Computed values

Task: estimate the r2SCAN meta-GGA result for amorphous Zr50N35Ta10Si5 (remark: a learned potential made the glass).
Answer: harmonic heat capacity (100 K) 0.154 J/(g K), harmonic heat capacity (150 K) 0.215 J/(g K), harmonic heat capacity (200 K) 0.255 J/(g K), harmonic heat capacity (250 K) 0.282 J/(g K), harmonic heat capacity (300 K) 0.300 J/(g K) and harmonic heat capacity (400 K) 0.322 J/(g K)

Task: estimate the HSE06 hybrid DFT result for ZnNiPdF6 (P-31c).
Answer: sizes of the largest moments within atomic spheres (Ni) 1.74 μB and sizes of the largest moments within atomic spheres (Pd) 1.49 μB

Task: estimate the r²SCAN+rVV10 result for LaSn2Bi3 (Pmc21).
Answer: volume 32 Å³ per atom

Q: What does r2SCAN meta-GGA give for TaRhGe (F-43m)?
A: The theoretical least direct gap slope with log volume is 0.06 eV and the hydrostatic bulk modulus is 200 GPa.